Simulation summary

* P-3m1 ZrS2(0001) on Cmm2 V2MoO8(010): r²SCAN+rVV10 with HSE06 band edges valence band discontinuity ΔEv (positive if higher in ZrS2) 1.16 eV, conduction band discontinuity ΔEc (positive if higher in ZrS2) 0.88 eV
* Ag2BaS2(0001) (P-3m1) grown on LuNbO4(010) (C2/c): r²SCAN+rVV10 with HSE06 band edges valence band discontinuity ΔEv (positive if higher in Ag2BaS2) 3.38 eV, conduction band discontinuity ΔEc (positive if higher in Ag2BaS2) 0.16 eV